CuDyOSe (P4/nmm)
functional: a search for surface states (r2SCAN)
remark: may differ on a face or cut of like energy; 4f levels left out
calculated energy depth to which empty surface states extend into the bandgap: 0.00 eV
calculated extension of filled surface states into the gap from the valence band edge: 0.43 eV
calculated total in-gap energy width of surface states: 0.43 eV

Ga$_{2}$GeTe (I$\bar{4}$2d)
functional: a search for surface states (r2SCAN)
remark: may differ on a face or cut of like energy
calculated energy depth to which empty surface states extend into the bandgap: 0.00 eV
calculated extension of filled surface states into the gap from the valence band edge: 0.00 eV
calculated total in-gap energy width of surface states: 0.00 eV